Q: What does DFT-r2SCAN give for the niobium molybdenum nitride NbMoN₂ in P6̄m2, No. 187 (spin-orbit: if heavy)?
A: The phonon-limited resistivity at 300 K along the most conductive direction (r2SCAN, with any spin-orbit correction) is 26.07 μΩ·cm, the maximum-to-minimum directional resistivity ratio from r2SCAN with any spin-orbit coupling correction is 1.39, the phonon-limited electrical resistivity at 77 K from the Ziman formula is 3.04 μΩ·cm, the phonon-limited TCR at 300 K (r2SCAN, including any SOC correction) is 0.424 % per K, the electron Drude lifetime τD at T = 300 K from r2SCAN, with spin–orbit correction if any is 5.3 fs and the bare plasma frequency from the r2SCAN functional, after any correction for spin-orbit effects is 5.39 eV.